Computed values

## Rh$_4$Si$_3$As [Pm, No. 6]
r2SCAN meta-GGA results
states at the Fermi level: 0.19 per eV per atom

## TiBa$_2$As$_2$ [Ibam, No. 72]
r2SCAN+rVV10 results
states at the Fermi level: 0.58 per eV per atom

## SnPd$_2$S$_3$ [P$\bar{3}$m1, No. 164]
r2SCAN meta-GGA results
states at the Fermi level: 0.45 per eV per atom

## ZnRh$_{14}$Mn [Amm2, No. 38]
r2SCAN meta-GGA results
states at the Fermi level: 1.19 per eV per atom

## MnFe [Pmma]
r2SCAN meta-GGA results
states at the Fermi level: 0.57 per eV per atom

## Al$_2$GaY$_6$ [Immm, No. 71]
r2SCAN meta-GGA results
states at the Fermi level: 0.52 per eV per atom

## Hf5FeRu4 [P4/mmm]
r2SCAN meta-GGA results
states at the Fermi level: 0.23 per eV per atom

## Rh$_6$CoV$_3$ [P2$_1$/m, No. 11]
r2SCAN meta-GGA results
states at the Fermi level: 0.77 per eV per atom

## Ga$_4$Zn$_4$La$_3$ [Immm, No. 71]
r2SCAN meta-GGA results
states at the Fermi level: 0.52 per eV per atom

## NbVMo14 [Cmmm]
r2SCAN meta-GGA results
states at the Fermi level: 0.49 per eV per atom

## PbPd$_2$Er$_2$ [P4/mbm, No. 127]
r2SCAN meta-GGA results
states at the Fermi level: 0.53 per eV per atom

## Y$_6$CAs$_2$ [P2$_1$/c, No. 14]
r2SCAN meta-GGA results
states at the Fermi level: 0.41 per eV per atom

## CaYIn4O8 [R3m]
r2SCAN meta-GGA results
states at the Fermi level: 0.11 per eV per atom

## La2Pt3CuSn4 [P-4m2]
r2SCAN meta-GGA results
states at the Fermi level: 0.41 per eV per atom

## CuPd$_6$Ti$_5$ [Immm, No. 71]
r2SCAN meta-GGA results
states at the Fermi level: 0.74 per eV per atom

## SnIn$_2$Ag$_6$ [P$\bar{1}$, No. 2]
r2SCAN meta-GGA results
states at the Fermi level: 0.25 per eV per atom

## Ti$_3$MnSe$_6$ [R$\bar{3}$, No. 148]
r2SCAN meta-GGA results
states at the Fermi level: 0.44 per eV per atom

## Au$_8$CaSb$_3$ [P1, No. 1]
r2SCAN meta-GGA results
states at the Fermi level: 0.36 per eV per atom

## Ga$_3$PtCa$_3$Ge$_2$ [P$\bar{6}$2m, No. 189]
r2SCAN meta-GGA results
states at the Fermi level: 0.26 per eV per atom

## ZnPt$_2$Si$_2$ [C2/m, No. 12]
r2SCAN meta-GGA results
states at the Fermi level: 0.27 per eV per atom

## Al$_4$HfC$_4$ [P$\bar{3}$m1, No. 164]
r2SCAN meta-GGA results
states at the Fermi level: 0.12 per eV per atom

## GaPt$_3$Pd$_2$ [C2/m, No. 12]
r2SCAN meta-GGA results
states at the Fermi level: 0.98 per eV per atom

## ZnIrNiZr [I$\bar{4}$m2, No. 119]
r2SCAN meta-GGA results
states at the Fermi level: 0.32 per eV per atom

## In$_3$ZnPd$_4$Ba$_2$ [P$\bar{4}$m2, No. 115]
r2SCAN meta-GGA results
states at the Fermi level: 0.54 per eV per atom